With r2SCAN, we obtain for intermetallic FeNi₃ (Cmmm) a states at the Fermi level of 0.79 per eV per atom.

With r2SCAN, we obtain for La2Pd4Si3P (P4mm) a states at the Fermi level of 0.43 per eV per atom.

With r2SCAN, we obtain for calcium nickel nitride (Ca₂Ni₃N₂) (Cmce) a states at the Fermi level of 0.37 per eV per atom.

Calculations on europium protactinium phosphide (EuPaP₂) (R-3m) with r2SCAN yield a states at the Fermi level of 0.87 per eV per atom.